Calculated properties

r2SCAN gives WMoNiP3 (space group No. 12) an average interband contribution to Im(ε) in the 800–2500 nm range of 35.
r2SCAN gives FrZn3F9 (space group No. 191) a reflectance at 450 nm of 16 %, a reflectance at 550 nm of 35 %, a reflectance at 633 nm of 41 % and a reflectance at 650 nm of 40 %.
r2SCAN predicts that Pd3RhO6 (space group No. 65) has an electronic density of states at the Fermi level N(E_F) of 0.29 per eV per atom.
TASK gives ZnGe2F6 (space group No. 147) a calculated band gap of 5.2 eV.
MACE-MPA-0 (machine-learned potential) gives Pb2CdSeSTe (space group No. 8) a formation energy per atom of -0.5 eV/atom.
r2SCAN+rVV10 gives Y5Mn2Te2 (space group No. 63) a N(E_F) including spin-orbit coupling of 0.51 per eV per atom.
r2SCAN predicts that an electron trapped by its own lattice distortion in perovskite yttrium scandate has an E_ST of 0.47 eV, a level position below the CBM of 1.33 eV, a strain energy of the distorted lattice of 0.86 eV and a hopping activation energy E_a of 0.13 eV.
r2SCAN gives Rb3LiCr2O8 (space group No. 164) a 4p-projected electron count per Rb site in the occupied bands of 6.0, an occupied Rb 4p band center relative to the valence band maximum of -8.20 eV, a 3d-projected electron count per Cr site in the occupied bands of 3.9, an occupied Cr 3d band center relative to the valence band maximum of -3.28 eV, a 2p-projected electron count per O site in the occupied bands of 4.8 and an occupied O 2p band center relative to the valence band maximum of -1.69 eV.